[PET-OMAD-S (machine-learned potential)] Sn₂Ge₅S₇ [R3̄m, #166]: E_f = -0.3 eV atom⁻¹
[DFT-r2SCAN] PrSi₂P₆ [Cmc2₁, #36]: average atomic basin volume of praseodymium from Bader analysis = 20.9 Å³, average atomic basin volume of silicon from Bader analysis = 8.6 Å³, average atomic basin volume of phosphorus from Bader analysis = 24.7 Å³
[DFT-r2SCAN] Y₂ScZn₆ [P6/mmm, #191]: rigidity modulus = 50.4 GPa, E = 124 GPa, Poisson's ratio (μ) = 0.23, crystal density = 5.96 g/cm3, inverse volume compressibility = 75.1 GPa, universal elastic anisotropy index = 0.34
[RPBE] Ni₂₃OsSi₈ [P4/mmm, #123], (111) facet: N adsorption energy (RPBE) = -0.37 eV, O adsorption energy (RPBE) = 0.03 eV, difference in energy of adsorption (N minus O) at the GGA-RPBE level = -0.40 eV